DFT results

According to r2SCAN meta-GGA, rhombohedral O₁₂ReTm₆ [R3̄] has a non-4f contribution to the total magnetic moment of 1 μB per formula unit and a μ₀M (excl. 4f moments) of 0.048 T.
At the r2SCAN+U level, monoclinic CoO₆Pr₂Pt [P2₁/c] shows a non-4f contribution to the total magnetic moment of 0.00 μB per formula unit.
At the r2SCAN+U+rVV10 level, trigonal Cl₆CsErMn [P312] shows a non-4f contribution to the total magnetic moment of 5 μB per formula unit and a μ₀M (excl. 4f moments) of 0.20 T.
At the r2SCAN meta-GGA level, cubic DyMn₂ [Fd3̄m] shows a non-4f contribution to the total magnetic moment of 0.00 μB per formula unit.
At the r2SCAN meta-GGA level, orthorhombic ErGeMn [Pnma] shows a non-4f contribution to the total magnetic moment of 0.00 μB per formula unit.
At the r2SCAN meta-GGA level, tetragonal Al₈Cr₄Nd [I4/mmm] shows a non-4f contribution to the total magnetic moment of 0.00 μB per formula unit.